DFT results

HSE predicts that a neutral Te vacancy in vacancy-ordered double perovskite cesium tellurium bromide (36 atoms per supercell, pure elements as reference) (remark: doubtful: it includes the strain energy of another functional's geometry) has a defect formation energy of 3.75 eV.
r²SCAN+U+rVV10 gives Cs₂LiTiCl₆ (Immm, #71) a volume of 25.8 Å³/atom.
r²SCAN+U gives Ba₂CoTeO₆ (C2/m, #12) a nearest neighbours (Te–O) of 1.93 Å, a nearest neighbours (Co–O) of 2.04 Å and a nearest neighbours (Ba–O) of 2.85 Å.
In the lab, Ca2SnO4 (Pbam) shows a band gap of 5.05 eV. HSE predicts that calcium orthostannate (Pbam, #55) has a calculated least direct gap of 4.61 eV, a calculated band gap with spin-orbit coupling of 4.55 eV, a density of 4.79 g/cm³ and an energy above competing phases of -24 meV/atom.
HSE predicts that PuSe2 (P4/nmm) has a calculated band gap of 0.00 eV.
r²SCAN predicts that the 99Ru Mössbauer spectrum of La8RuAu5 (I-4) has an isomer shift against Ru metal (Ru) of 0.26 mm/s, a quadrupole coupling (Ru) of -1.53 mm/s, a field gradient Vzz (Ru) of -19.8 ×10²¹ V/m² and a field gradient's asymmetry (Ru) of 0.00.
r²SCAN+U predicts that TlCeNiF6 (P-31c) has an energy of formation of -3.06 eV/atom.
r²SCAN with HSE06 band edges gives a La vacancy in La₃BiO₆ (R-3, #148) (growth conditions giving the lowest defect formation energy) (remark: further charges may be stable) a formation energy with Fermi level in mid gap of -1.65 eV.
PET-MAD-S 1.6 (machine-learned potential) gives Y3AlO6 (R-3) (at 9 GPa) a volume of 12.4 Å³/atom.
r²SCAN+rVV10 shifted to the HSE06 gap gives RbInICl (R3m) a refractive index at 589 nm (across c) of 2.07 and a refractive index at 589 nm (along c) of 2.13.
r²SCAN+rVV10 gives C25H27N3O4 (P1) an elastic constant (C45) of 0.6 GPa, an elastic constant (C46) of -0.8 GPa and an elastic constant (C56) of 1.3 GPa.
r²SCAN+rVV10 predicts that KBaAs (P6₃/mmc, #194) has a volume of 32.8 Å³/atom.
r²SCAN predicts that V₁₄WMo (Cmmm, #65) has a net moment of 0.00 μB/atom.
r²SCAN gives SrPd₂GeSi (I4mm, #107) a quadrupole coupling size (Pd) of 39.8 MHz, a highest NQR line (Pd) of 11.9 MHz, a field gradient Vzz (Ge) of 4.22 ×10²¹ V/m², a field gradient's asymmetry (Ge) of 0.00, a quadrupole coupling size (Ge) of 20.0 MHz and a highest NQR line (Ge) of 3.34 MHz.
r²SCAN+U gives K2NiF4-type potassium tetrafluoromanganate(II) a volume of 16.4 Å³/atom.
r²SCAN gives Bi₆TcO₁₂ (P-1, #2) an energy of formation of -1.33 eV/atom.
r²SCAN+rVV10 predicts that Ag(111) on Y2SiO5(−111) (X2 oxyorthosilicate structure) (remark: this method failed a lab check: a work of adhesion's change between two substrates) has a work of separation of 0.78 J/m², a work of adhesion (at most twice the metal's surface energy) of 0.78 J/m² and a contact angle of 112 degrees.
HSE predicts that Cd₃Hg₂S₄Te (Imm2, #44) (biaxially strained by -1.5% in the (100) plane) has a calculated smallest direct gap of 0.791 eV.
r²SCAN+U predicts that CaCoTeO₆ (C2, #5) has a nearest neighbours (Co–O) of 1.83 Å, a nearest neighbours (Te–O) of 1.91 Å and a nearest neighbours (Ca–O) of 2.37 Å.
r²SCAN+U gives Cu₂ScCrO₄ (P-3m1, #164) a hole mass (in the ab plane) of 2.3 m_e and a hole mass (along c) of 15 m_e.
r²SCAN gives SrCuCrS₃ (Cmcm, #63) a mean phonon frequency (Sr) of 110 cm-1, a mean phonon frequency (Cu) of 136 cm-1, a mean phonon frequency (Cr) of 192 cm-1 and a mean phonon frequency (S) of 241 cm-1.
r²SCAN+rVV10 gives Rb2CoSe2 (Ibam) a field gradient Vzz (Rb) of -2.68 ×10²¹ V/m², a field gradient's asymmetry (Rb) of 0.57, a quadrupole coupling size (Rb) of 8.64 MHz, a highest NQR line (Rb) of 4.55 MHz, a field gradient Vzz (Co) of -1.58 ×10²¹ V/m² and a field gradient's asymmetry (Co) of 0.87.
r²SCAN predicts that SrLa₂Mg (P4mm, #99) has a plasma frequency of 2.73 eV, a rms Fermi velocity of 3.24 ×10⁵ m/s, a resistivity times mean free path of 22.7 ×10⁻¹⁶ Ω m², a lowest plasma frequency of 2.71 eV, a highest plasma frequency of 2.74 eV and a resistivity times mean free path along best axis of 22.4 ×10⁻¹⁶ Ω m².
DFT-LDA gives L12 VRh₃ ((001) in-plane biaxial strain of +1.6%, no out-of-plane cell relaxation) (remark: doubtful: the average over energy may be far from the value at the Fermi level itself, and can even change the other way) a density of states within about 0.2 eV of the Fermi level of 0.645 states/eV per atom.
r²SCAN predicts that K₂Ru(SO₄)₂·6H₂O (P2₁/c, #14) has a shear modulus of 11.2 GPa, a Young's modulus of 29.9 GPa, a Poisson ratio of 0.33, a density of 2.47 g/cm³, a hydrostatic bulk modulus of 29.2 GPa and a universal anisotropy index of 0.36.
r²SCAN gives Na2HPO4 (P21/c) a gap slope with pressure of 114 meV/GPa, a calculated gap slope with log volume of -5.50 eV, a calculated least direct gap slope with log volume of -5.34 eV and a hydrostatic bulk modulus of 48.3 GPa.
HSE06 + spin-orbit coupling gives free carriers (electrons) in KCuThS₃ (Cmcm, #63) a Seebeck coefficient at 900 K (doping 1e+18 per cm³) of -635 μV/K, a Seebeck coefficient at 900 K (doping 1e+19 per cm³) of -438 μV/K, a Seebeck coefficient at 900 K (doping 1e+20 per cm³) of -245 μV/K and a Seebeck coefficient at 900 K (doping 1e+21 per cm³) of -94 μV/K.
r²SCAN predicts that Ti3P-type Ta₃Si has a width of the hyperbolic range of photon energy of 0.00 eV, a chroma C* of 3, a lightness L* of 78, a redness a* of 0.00, a yellowness b* of 2.5 and a least plasma energy over polarisations of 1.63 eV.
r²SCAN predicts that MgZnSSe (Pmm2, #25) (P = 2 GPa) has a longest distance from Se to its first shell of neighbours of 2.514 Å and a change in volume of -2.986 %.
r²SCAN predicts that Ir₂AuSn₄ (R-3m, #166) has a volume of 21.2 Å³/atom.
When CO (cubic, P213) at ambient pressure is measured, a = 5.64 Å. When CO (α, P213) at ambient pressure is measured, the density is 1.028 g/cm³ (21 K). HSE06+D3 predicts that alpha-carbon monoxide (P = 1 GPa) has a lattice constant a of 5.304 Å, a density of 1.246 g/cm³, a mean distance to the nearest neighbour of 1.130 Å, a shortest distance from C to its first shell of neighbours of 1.130 Å, a longest distance from C to its first shell of neighbours of 1.130 Å and a change in volume of -15.41 %.
r²SCAN gives NiSbAs (P2/m, #10) a plasma frequency of 4.54 eV, a rms Fermi velocity of 6.19 ×10⁵ m/s, a resistivity times mean free path of 15.7 ×10⁻¹⁶ Ω m², a lowest plasma frequency of 3.68 eV, a highest plasma frequency of 5.31 eV and a resistivity times mean free path along best axis of 12.3 ×10⁻¹⁶ Ω m².